Crystal & Space group & System & Method & Remark & Result & observed \\
\hline
Nb$_{5}$N$_{6}$ & P6$_{3}$/mcm & nitrogen vacancy migration, path: the easiest & r2SCAN on a learned potential's paths & - & E$_{m}$ 3.44 eV & - \\
polar orthorhombic HfO$_{2}$ & - & cobalt hopping between interstitial positions, q=+3 & HSE06 & At the highest saddle the closed shell isn't the lowest electronic state; If the spin changes on the way, to 4 unpaired electrons, the barrier in r2SCAN could be as low as 2.86 eV; If the spin changes on the way, to 4 unpaired electrons, the barrier in HSE06 could be as low as 2.84 eV; If the spin changes on the way, to 2 unpaired electrons, the barrier in r2SCAN in the smaller cell could be as low as 3.11 eV; this method missed its lab check & E$_{m}$ along [0 0 1] 3.81 eV & - \\
rutile GeO$_{2}$ & - & tungsten hopping between interstitial positions, q=+6 & r²SCAN & r2SCAN's barrier changed by -0.87 eV from the smaller supercell to the larger, so it may not be converged in the cell's size; In r2SCAN a form with the displaced host atom further from the guest, or the host further rearranged, lies up to 0.9 eV below the lowest compact form; this method missed its lab check & E$_{m}$ along [0 0 1] 1.86 eV & - \\
YAG (Y3Al5O12) & Ia-3d & Y migration by the vacancy mechanism, charge: 3, path: the easiest & r2SCAN on a learned potential's paths & - & E$_{m}$ 2.97 eV & - \\
ordered zinc-blende In$_{0.5}$Ga$_{0.5}$As & - & chlorine hopping between interstitial positions, q=+1 & RPA+ on r2SCAN's orbitals & not checked against measurements & migration barrier in the (0 0 1) plane 1.18 eV & - \\
InGaZnO4 & - & K migration by the interstitial mechanism, ordered crystalline, charge +1 & RPA+ on HSE06's orbitals & r2SCAN's barrier changed by -0.36 eV from the smaller supercell to the larger, so it may not be converged in the cell's size; In r2SCAN a form with the displaced host atom further from the guest, or the host further rearranged, lies up to 0.2 eV below the lowest compact form; r2SCAN's value in the smaller cell, where this and the later corrections are taken, differs from the larger cell's by 0.36 eV; this method missed its lab check & E$_{m}$ along [0 1 0] 0.98 eV & - \\
zinc-blende AlAs & - & diffusion of arsenic-site sulfur via arsenic vacancies, q=-2 & HSE06 & - & E$_{m}$ (3D) 2.76 eV; highest saddle-point energy for solute jumps 2.35 eV & - \\
hexagonal BN & - & carbon hopping between interstitial positions, q=-2 & RPA+ on r2SCAN's orbitals & this method missed its lab check & migration barrier in the (0 0 1) plane 0.94 eV & - \\
zinc-blende GaSb & - & beryllium hopping between interstitial positions, q=+2 & CCSD(T) embedded in RPA+ & r2SCAN's barrier changed by +0.40 eV from the smaller supercell to the larger, so it may not be converged in the cell's size; The region's orbitals weren't clearly set apart from the rest in both structures, so the two regions may not be alike & E$_{m}$ (3D) 0.33 eV & - \\
diamond-cubic Ge & - & manganese hopping between interstitial positions, q=+2, unpaired electrons: 5 & HSE06 & - & E$_{m}$ (3D) 0.61 eV & - \\
wolframite-type ScTaO4 & P2/c & O migration by the vacancy mechanism, charge: -2, path: the easiest & r2SCAN on a learned potential's paths & - & E$_{m}$ 1.18 eV & - \\
rutile SnO$_{2}$ & - & fluorine hopping between interstitial positions, q=+1 & r²SCAN & - & E$_{m}$ along [1 1 0] 1.61 eV; E$_{m}$ (3D, upper bound) 2.02 eV & - \\
anatase TiO$_{2}$ & - & titanium vacancy migration, q=-4 & RPA+ on HSE06's orbitals & not checked against measurements & E$_{mig}$ for a single NN jump of 3.05 Å 1.92 eV & - \\
C & - & W migration by the interstitial mechanism, diamond-cubic, charge 0 & HSE06 & - & E$_{m}$ (3D) 4.22 eV & - \\
fcc Ag & - & diffusion of silver-site gold via silver vacancies & r²SCAN & - & E$_{m}$ (3D) 0.72 eV; highest saddle-point energy for solute jumps 0.72 eV; activation energy of the diffusion coefficient 1.56 eV; monovacancy formation energy 0.86 eV; impurity-vacancy binding energy (positive for attraction) 0.02 eV & Ag (Fm-3m): activation energy of diffusion 1.98 eV (for Au, dilute impurity diffusion) \\
fluorite-type CaF$_{2}$ & - & silicon hopping between interstitial positions, q=0 & HSE06 & - & E$_{m}$ (3D) 0.43 eV & - \\
Mg3ZnO4 & Cm & Mg migration by the interstitial mechanism, charge: 2, path: the easiest & r2SCAN on a learned potential's paths & - & E$_{m}$ 0.74 eV & - \\
La2O3 & - & Au migration by the interstitial mechanism, hexagonal, charge +1 & RPA+ on HSE06's orbitals & this method missed its lab check & migration barrier in the (0 0 1) plane 0.34 eV & - \\